1. monoclinic MgBa$_2$Si$_2$O$_7$: r2SCAN meta-GGA electron Frohlich coupling 2.80, electron polaron binding 143 meV, electron polaron mass 0.82 m_e, hole Frohlich coupling 9.34, mean longitudinal polar phonon 49 meV